DFT results

Ti3C2As [P63/mmc, No. 194], rich: C; DFT (PBEsol); γ (most stable face and termination, C-rich limit): 0.88 J m-2; electron work function for the energetically most favorable surface orientation and termination in the carbon-rich limit: 5.45 eV